DFT results

Sc₂TeS₂ (Immm, no. 71), nitrogen incorporated on the sulfur sublattice by r²SCAN+rVV10 with HSE06 band edges (remark: further charges may be stable) → ε(+1/-1) − E_v 0.06 eV, E_c − ε(+1/-1) 1.47 eV